First-principles data

- MoPtSe$_4$ (space group C2/m, monoclinic): rev-vdW-DF2 cell volume 253.4 Å³, number of formula units Z 2
- BiSbSe$_2$Te (space group R3m, rhombohedral): PBE+D3(BJ) volume of the conventional unit cell (hexagonal axes) 433.3 Å³, number of formula units Z 3, volume per atom 28.88 Å³